First-principles data

Task: estimate the rev-vdW-DF2 result for PbBi2S4 in #166.
Answer: conventional cell volume (hexagonal axes) 549.7 Å³ and number of atoms in the cell 21

Q: What does DFT-r2SCAN give for LiCuInAlTeS3 in #1?
A: The conventional cell volume is 180.1 Å³ and the number of formula units Z is 1.

Q: What does revPBE give for TiNbCu2 in #47?
A: The conventional cell volume is 59.67 Å³ and the number of atoms in the cell is 4.

Task: estimate the r2SCAN+rVV10 result for Hg(NH2)Cl in #51.
Answer: conventional cell volume (Z = 2) 149.4 Å³ and volume per atom 14.94 Å³